DFT (r2SCAN) predicts that Sr2BiAlO6 [Fm-3m] has a highest O NQR frequency of 1.88 MHz.
DFT (r2SCAN) gives LiRaGaF6 [P312] a highest Ga NQR frequency of 0.991 MHz, an electric field gradient V_zz at F of 7.81 ×10²¹ V/m² and a fluorine electric field gradient (EFG) asymmetry parameter of 0.06.
r2SCAN+rVV10 gives Cs₂NaGdI₆ [Fm-3m, cubic] a highest I NQR frequency of 59.1 MHz.
r2SCAN+U+rVV10 predicts that Cs₂TlCrBr₆ [Fm-3m, cubic] has a highest Cr NQR frequency of 0.033 MHz, an electric field gradient V_zz at Br of 27.4 ×10²¹ V/m², a bromine electric field gradient (EFG) asymmetry parameter of 0.00, a magnitude of C_Q(Br) of 205 MHz and a highest Br NQR frequency of 102 MHz.
DFT (r2SCAN) gives Cs₂KInH₆ [Fm-3m, cubic] a highest H NQR frequency of 0.023 MHz.
DFT (r2SCAN) predicts that HfIrSn [P-62m] has a highest Hf NQR frequency of 145 MHz, an electric field gradient V_zz at Sn of -3.48 ×10²¹ V/m² and a tin electric field gradient (EFG) asymmetry parameter of 0.25.
DFT (r2SCAN) gives Sr₂ZrGeO₆ [Fm-3m, cubic] a highest O NQR frequency of 0.977 MHz.